Computed values

PBEsol gives LuRe₆Sn₆ (P6/mmm, #191) a unit cell volume of 239.7 Å³, a number of atoms in the cell of 13 and a volume per atom of 18.44 Å³.